Calculated properties

With r2SCAN, we obtain for Mg2Mn5STe6 (space group #160) (remark: not the ground state) a unit cell volume (hexagonal axes) of 1307 Å³ and a number of atoms in the cell of 42.